Al3 Ir2 Sr1 in No. 63
functional: r²SCAN
mean Bader charge (Sr): 1.36 e
mean Bader charge (Ir): -3.18 e
mean Bader charge (Al): 1.67 e